Simulation summary

Q: What does r2SCAN+rVV10 give for La3P2S [P-3m1, No. 164]?
A: The average volume of lanthanum atoms by Bader partitioning is 22.4 Å³, the average volume of phosphorus atoms by Bader partitioning is 32.0 Å³ and the average volume of sulfur atoms by Bader partitioning is 29.9 Å³.

Q: What does r²SCAN give for Sr3Mg2Cu2P4 [P-3m1]?
A: The average volume of strontium atoms by Bader partitioning is 18.6 Å³, the average volume of magnesium atoms by Bader partitioning is 6.4 Å³, the average volume of copper atoms by Bader partitioning is 17.3 Å³ and the average volume of phosphorus atoms by Bader partitioning is 34.0 Å³.

Q: What does r2SCAN+U give for CaVF6 [P-1]?
A: The average volume of calcium atoms by Bader partitioning is 12.1 Å³, the average volume of vanadium atoms by Bader partitioning is 6.4 Å³ and the average volume of fluorine atoms by Bader partitioning is 16.4 Å³.

Task: estimate the r2SCAN+rVV10 result for C10H10CrO5S [P-1].
Answer: average volume of chromium atoms by Bader partitioning 7.8 Å³, average volume of hydrogen atoms by Bader partitioning 6.6 Å³, average volume of carbon atoms by Bader partitioning 9.9 Å³, average volume of oxygen atoms by Bader partitioning 19.7 Å³ and average volume of sulfur atoms by Bader partitioning 23.9 Å³

Task: estimate the r²SCAN result for YPd7Au4 [P-1].
Answer: average volume of yttrium atoms by Bader partitioning 12.8 Å³, average volume of palladium atoms by Bader partitioning 16.2 Å³ and average volume of gold atoms by Bader partitioning 17.9 Å³

Task: estimate the r²SCAN result for Ag2CdZn3Ga2S8 [P1, No. 1].
Answer: average volume of silver atoms by Bader partitioning 21.8 Å³, average volume of cadmium atoms by Bader partitioning 19.6 Å³, average volume of zinc atoms by Bader partitioning 13.3 Å³, average volume of gallium atoms by Bader partitioning 12.4 Å³ and average volume of sulfur atoms by Bader partitioning 26.5 Å³

Task: estimate the r²SCAN result for LaMg3Zn [P21/m].
Answer: average volume of lanthanum atoms by Bader partitioning 28.1 Å³, average volume of magnesium atoms by Bader partitioning 18.8 Å³ and average volume of zinc atoms by Bader partitioning 38.9 Å³

Q: What does r²SCAN give for ScCrRu4Ga2 [P4/mmm]?
A: The average volume of scandium atoms by Bader partitioning is 9.1 Å³, the average volume of chromium atoms by Bader partitioning is 9.7 Å³, the average volume of ruthenium atoms by Bader partitioning is 17.2 Å³ and the average volume of gallium atoms by Bader partitioning is 11.9 Å³.

Task: estimate the r²SCAN result for Ti2RuRh [Fm-3m, No. 225].
Answer: average volume of titanium atoms by Bader partitioning 9.3 Å³, average volume of ruthenium atoms by Bader partitioning 19.9 Å³ and average volume of rhodium atoms by Bader partitioning 19.6 Å³

Task: estimate the r2SCAN+rVV10 result for Bi2OSF2 [Pmc2_1, No. 26].
Answer: average volume of bismuth atoms by Bader partitioning 19.1 Å³, average volume of oxygen atoms by Bader partitioning 12.7 Å³, average volume of sulfur atoms by Bader partitioning 24.0 Å³ and average volume of fluorine atoms by Bader partitioning 13.8 Å³

Q: What does r²SCAN give for V2Pd9Sn [P4/mmm, No. 123]?
A: The average volume of vanadium atoms by Bader partitioning is 10.2 Å³, the average volume of palladium atoms by Bader partitioning is 16.1 Å³ and the average volume of tin atoms by Bader partitioning is 15.3 Å³.

Q: What does r2SCAN+rVV10 give for C12H14Cl4N4O2Pt [P-1, No. 2]?
A: The average volume of platinum atoms by Bader partitioning is 19.7 Å³, the average volume of carbon atoms by Bader partitioning is 9.0 Å³, the average volume of oxygen atoms by Bader partitioning is 17.8 Å³, the average volume of nitrogen atoms by Bader partitioning is 14.5 Å³, the average volume of hydrogen atoms by Bader partitioning is 4.3 Å³ and the average volume of chlorine atoms by Bader partitioning is 29.2 Å³.

Task: estimate the r²SCAN result for La8PtAu2 [C2/m, No. 12].
Answer: average volume of lanthanum atoms by Bader partitioning 28.8 Å³, average volume of platinum atoms by Bader partitioning 37.1 Å³ and average volume of gold atoms by Bader partitioning 36.1 Å³

Task: estimate the r²SCAN result for Sc5RuIn4 [P4/mmm, No. 123].
Answer: average volume of scandium atoms by Bader partitioning 12.9 Å³, average volume of ruthenium atoms by Bader partitioning 25.6 Å³ and average volume of indium atoms by Bader partitioning 30.5 Å³

Task: estimate the r2SCAN+rVV10 result for Cs3LaAc2Te6 [C2/m, No. 12].
Answer: average volume of cesium atoms by Bader partitioning 41.6 Å³, average volume of lanthanum atoms by Bader partitioning 24.3 Å³, average volume of actinium atoms by Bader partitioning 27.9 Å³ and average volume of tellurium atoms by Bader partitioning 54.8 Å³

Q: What does r²SCAN give for Ta3Cr [P4/mmm, No. 123]?
A: The average volume of tantalum atoms by Bader partitioning is 17.4 Å³ and the average volume of chromium atoms by Bader partitioning is 13.6 Å³.

Q: What does r²SCAN give for Co3Al3Si [R-3m, No. 166]?
A: The average volume of cobalt atoms by Bader partitioning is 18.2 Å³, the average volume of aluminum atoms by Bader partitioning is 5.8 Å³ and the average volume of silicon atoms by Bader partitioning is 14.9 Å³.

Q: What does r²SCAN give for InGeTaO6 [P-31c, No. 163]?
A: The average volume of indium atoms by Bader partitioning is 11.8 Å³, the average volume of germanium atoms by Bader partitioning is 6.0 Å³, the average volume of tantalum atoms by Bader partitioning is 8.9 Å³ and the average volume of oxygen atoms by Bader partitioning is 12.6 Å³.

Q: What does r²SCAN give for Ti3Ta4Nb4 [C2/m, No. 12]?
A: The average volume of titanium atoms by Bader partitioning is 12.0 Å³, the average volume of tantalum atoms by Bader partitioning is 20.7 Å³ and the average volume of niobium atoms by Bader partitioning is 19.2 Å³.

Q: What does r²SCAN give for MnAu4 [I4/mmm]?
A: The average volume of manganese atoms by Bader partitioning is 10.8 Å³ and the average volume of gold atoms by Bader partitioning is 18.7 Å³.

Q: What does r²SCAN give for Zr3NbFe8 [R3m, No. 160]?
A: The average volume of zirconium atoms by Bader partitioning is 14.2 Å³, the average volume of niobium atoms by Bader partitioning is 16.3 Å³ and the average volume of iron atoms by Bader partitioning is 14.5 Å³.

Task: estimate the r²SCAN result for Ti3Si [P4_2/n, No. 86].
Answer: average volume of titanium atoms by Bader partitioning 13.8 Å³ and average volume of silicon atoms by Bader partitioning 24.0 Å³

Task: estimate the r²SCAN result for Sr2Cu3AgSn4 [P-4m2, No. 115].
Answer: average volume of strontium atoms by Bader partitioning 19.7 Å³, average volume of copper atoms by Bader partitioning 18.8 Å³, average volume of silver atoms by Bader partitioning 22.8 Å³ and average volume of tin atoms by Bader partitioning 27.5 Å³

Q: What does r²SCAN give for Pd5Al2Ge [Pbam, No. 55]?
A: The average volume of palladium atoms by Bader partitioning is 18.0 Å³, the average volume of aluminum atoms by Bader partitioning is 7.0 Å³ and the average volume of germanium atoms by Bader partitioning is 12.6 Å³.

Task: estimate the r²SCAN result for Na2Au2P2S6 [C2, No. 5].
Answer: average volume of sodium atoms by Bader partitioning 10.7 Å³, average volume of gold atoms by Bader partitioning 26.0 Å³, average volume of phosphorus atoms by Bader partitioning 11.4 Å³ and average volume of sulfur atoms by Bader partitioning 29.4 Å³

Q: What does r²SCAN give for Sc4Mo3 [Cmme, No. 67]?
A: The average volume of scandium atoms by Bader partitioning is 14.4 Å³ and the average volume of molybdenum atoms by Bader partitioning is 27.9 Å³.

Task: estimate the r²SCAN result for TiRu6Ga5 [Cmmm].
Answer: average volume of titanium atoms by Bader partitioning 8.8 Å³, average volume of ruthenium atoms by Bader partitioning 16.5 Å³ and average volume of gallium atoms by Bader partitioning 11.1 Å³

Q: What does r2SCAN+U give for SrCuHg2F8 [P-1]?
A: The average volume of strontium atoms by Bader partitioning is 16.0 Å³, the average volume of copper atoms by Bader partitioning is 10.7 Å³, the average volume of mercury atoms by Bader partitioning is 17.7 Å³ and the average volume of fluorine atoms by Bader partitioning is 13.7 Å³.

Task: estimate the r²SCAN result for Zr2AuAl2 [C2/m, No. 12].
Answer: average volume of zirconium atoms by Bader partitioning 16.8 Å³, average volume of gold atoms by Bader partitioning 30.2 Å³ and average volume of aluminum atoms by Bader partitioning 16.0 Å³

Task: estimate the r2SCAN+rVV10 result for RbK2VSe4 [I-42m, No. 121].
Answer: average volume of rubidium atoms by Bader partitioning 28.2 Å³, average volume of potassium atoms by Bader partitioning 22.5 Å³, average volume of vanadium atoms by Bader partitioning 10.9 Å³ and average volume of selenium atoms by Bader partitioning 41.7 Å³

Task: estimate the r2SCAN+rVV10 result for Fr2PoBr2Cl4 [I4/mmm, No. 139].
Answer: average volume of francium atoms by Bader partitioning 41.7 Å³, average volume of polonium atoms by Bader partitioning 18.9 Å³, average volume of bromine atoms by Bader partitioning 37.8 Å³ and average volume of chlorine atoms by Bader partitioning 33.0 Å³

Task: estimate the r²SCAN result for MgCu8 [I4/mmm, No. 139].
Answer: average volume of magnesium atoms by Bader partitioning 5.1 Å³ and average volume of copper atoms by Bader partitioning 12.9 Å³